Computed values

According to DFT-r2SCAN, ScZr₂P [Cmcm, no. 63] has a shear modulus μ of 55.4 GPa, an E of 141 GPa, a Poisson's ratio of 0.27, a density ρ of 5.30 g/cm³, a bulk modulus of elasticity of 101 GPa and an A^U of 0.47.

According to r2SCAN+rVV10, magnesium dititanate (001) [Cmcm]/Gd₃GaO₆(110) [Cmc2₁] has an interface separation energy of 1.59 J m⁻², a shortest nearest-neighbour distance across the interface of 1.79 angstrom and an interface dipole Δ of 1.39 eV.

According to perturbation theory (r2SCAN), RhPTe [P213] (temperature: 600, bands: hse06, carriers: electrons, doping: 21) has a high-frequency dielectric constant used as input to AMSET of 20.2.

At the r2SCAN with HSE06 band edges level, the point defect V_Ba in BaHfSi₃O₉ [P6̄c2, no. 188] (remark: further charges may be stable) shows an unpaired electron number in the q = -1 state of 1 and an unpaired electron number in the q = -2 state of 0.00.

At the DFT-r2SCAN level, Ca₃ZnAl₃ [C2/m, no. 12] shows an imaginary dielectric function ε_2 (interband only) at 0.5 eV of 57, an imaginary dielectric function ε_2 (interband only) at 0.75 eV of 30, an imaginary dielectric function ε_2 (interband only) at 1 eV of 25, an imaginary dielectric function ε_2 (interband only) at 1.25 eV of 30, an imaginary dielectric function ε_2 (interband only) at 1.5 eV of 25 and an imaginary dielectric function ε_2 (interband only) at 2 eV of 15.

According to DFT-r2SCAN, Hf₃NbFe₄ [P4/mmm, no. 123] has a V/N of 15.2 Å^3/atom.

According to DFT-r2SCAN, KTbCr₂O₈ [P2₁2₁2₁, no. 19] has an elastic stiffness C11 of 56.9 GPa, an elastic stiffness C12 of 21.0 GPa, an elastic stiffness C13 of 20.0 GPa, an elastic stiffness C22 of 54.3 GPa, an elastic stiffness C23 of 28.3 GPa and an elastic stiffness C33 of 79.9 GPa.

According to DFT-r2SCAN, SmIrIn [P6̄2m, no. 189] has a colour parameter L* of 75, a CIE a* of 2, a CIELAB yellow-blue coordinate b* of -6 and a metric chroma C*_ab of 6.

According to r2SCAN + spin-orbit coupling, Ni₂PdPt [Pmmm, no. 47] has a μ₀M_spin of 0.57 T.

At the DFT-r2SCAN level, SiPN₃ [Cc, no. 9] shows a highest LO frequency of the IR-active modes of 1487 cm⁻¹.

At the DFT-r2SCAN level, NaMgIrH₄ [P2₁/m, no. 11] shows an energy separation between the two highest valence bands of 0.61 eV.

At the DFT (LDA) level, KAu2PO4 [I-42m] shows a density of states N(E) averaged over approximately E_F ± 0.2 eV of 0.108 states/eV per atom.